First-principles data

CaNiMn2O5 (space group P21/m, no. 11); r2SCAN; magnetic moment per formula unit: 0.00 μB
BaZr6O13 (space group P-1, no. 2); r²SCANh; magnetic moment: 0.00 μB per formula unit
RbKCl (space group R3m, no. 160); r²SCAN+rVV10; total magnetic moment: 0.00 μB/formula unit
TlIn2NpI6 (space group R3); r²SCAN+U; total magnetic moment: 4.0 μB per formula unit